{"compound": "Al4W3VNb4", "space_group": "No. 10", "method": "r²SCAN", "conventional cell volume [Å³]": 195.5, "number of atoms in the cell": 12, "volume per atom [Å³]": 16.29}
{"compound": "GaAlP2", "space_group": "P3m1", "method": "r²SCAN", "cell volume [Å³]": 82.36, "number of formula units Z": 1}
{"compound": "Mg2AuAg", "space_group": "Fm-3m", "method": "r²SCAN+SOC", "conventional cell volume (Z = 4) [Å³]": 280.7, "volume per atom [Å³]": 17.55}
{"compound": "Ti2Zr", "space_group": "No. 187", "method": "r²SCAN", "unit cell volume [Å³]": 56.81, "number of atoms in the cell": 3, "volume per atom [Å³]": 18.94}
{"compound": "CrCuOS", "space_group": "No. 6", "method": "PBEsol", "conventional cell volume (8 atoms) [Å³]": 100.5, "volume per atom [Å³]": 12.56}
{"compound": "TaLaBaO5", "space_group": "No. 2", "method": "r²SCAN", "unit cell volume (80 atoms) [Å³]": 1190}
{"compound": "In4PAs2Sb", "space_group": "No. 115", "method": "GFN1-xTB (tight binding)", "unit cell volume [Å³]": 233.3, "number of formula units Z": 1}
{"compound": "Ga2ZnSiSb4", "space_group": "No. 121", "method": "r²SCAN+rVV10", "unit-cell volume [Å³]": 444.2, "number of atoms in the cell": 16, "volume per atom [Å³]": 27.76}
{"compound": "KNa4I5", "space_group": "I4/mmm", "method": "PBEsol", "unit-cell volume [Å³]": 701.1, "number of formula units Z": 2}
{"compound": "Au4In3", "space_group": "I4/mmm", "method": "HSE06", "volume of the conventional unit cell (Z = 2) [Å³]": 281.9}
{"compound": "GdMg3", "space_group": "Fm-3m", "method": "r²SCAN", "unit cell volume [Å³]": 395.0, "number of atoms in the cell": 16, "volume per atom [Å³]": 24.69}
{"compound": "V2MnGa2", "space_group": "C2/m", "method": "r²SCAN", "conventional cell volume [Å³]": 140.0, "number of atoms in the cell": 10, "volume per atom [Å³]": 14.00}